DyCu3Ga2 (space group P6/mmm) by r2SCAN -> wavelength (dip in reflectance) 450 nm, reflectance (dip in reflectance) 39 %